Computed values

Ga₂NiTb (No. 63) was studied in r2SCAN, where its maximum phonon wavenumber equals 246 cm-1, its average phonon frequency equals 148 cm-1, its Debye temperature from the mean lattice vibrational frequency equals 284 K, its largest gap in the vibrational density of states (VDOS) equals 0 cm-1, its zero-point vibrational energy (ZPVE) equals 27.5 meV atom⁻¹ and its isochoric specific heat capacity (298 K) equals 0.266 J g⁻¹ K⁻¹.